## LaNbSn [P4/nmm], 119Sn Mössbauer spectrum
r2SCAN meta-GGA results
isomer shift against CaSnO3 or SnO2 (Sn): 1.77 mm/s
quadrupole splitting (Sn): 0.13 mm/s
field gradient Vzz (Sn): -1.57 ×10²¹ V/m²
field gradient's asymmetry (Sn): 0.00

## AgSnVO5 [C2/c], 119Sn Mössbauer spectrum
r2SCAN meta-GGA results
isomer shift against CaSnO3 or SnO2 (Sn): 0.05 mm/s
quadrupole splitting (Sn): 1.45 mm/s
field gradient Vzz (Sn): -17.5 ×10²¹ V/m²
field gradient's asymmetry (Sn): 0.13

## BaNiSn [P2₁/c], 119Sn Mössbauer spectrum
r2SCAN meta-GGA results
isomer shift against CaSnO3 or SnO2 (Sn): 1.90 mm/s
quadrupole splitting (Sn): -1.52 mm/s
field gradient Vzz (Sn): 16.1 ×10²¹ V/m²
field gradient's asymmetry (Sn): 0.95

## AlSnSe [R-3m], 119Sn Mössbauer spectrum
r2SCAN+rVV10 results
isomer shift against CaSnO3 or SnO2 (Sn): 1.85 mm/s
quadrupole splitting (Sn): 0.26 mm/s
field gradient Vzz (Sn): -3.10 ×10²¹ V/m²
field gradient's asymmetry (Sn): 0.00